Simulation summary

* HfZnSi (Pnma): r2SCAN meta-GGA interband part of Im ε(ω) at a photon energy of 0.5 eV 66, interband part of Im ε(ω) at a photon energy of 0.75 eV 45, interband part of Im ε(ω) at a photon energy of 1 eV 40, interband part of Im ε(ω) at a photon energy of 1.25 eV 32, interband part of Im ε(ω) at a photon energy of 1.5 eV 26, interband part of Im ε(ω) at a photon energy of 2 eV 23